DFT results

trigonal Hf2 S7 Se1 Zr2 (P3m1, No. 156) (uniaxial strain ε = -1% along [0001]) was studied in r2SCAN+D3(BJ), where its hole effective mass m$_h$* harmonically averaged over directions equals 0.337 m_e, its E$_{strain}$ equals 0.342 meV atom⁻¹ and its axial stress under uniaxial loading (tensile positive) equals -0.406 GPa.
tetragonal Cu2 Ga2 Hf1 Ni2 Ti1 (P-4m2, No. 115) was studied in r2SCAN (remark: metallic, and in good metals electrons carry most of the heat), where its bulk modulus divided by modulus of rigidity equals 3.05, its P-wave velocity V$_P$ equals 5.02 km/s, its transverse speed of sound equals 2.40 km/s, its mean sound velocity v$_m$ equals 2.70 km/s, its Debye temp. equals 338 K and its minimum lattice thermal conductivity κ$_{min}$ equals 0.97 W m⁻¹ K⁻¹.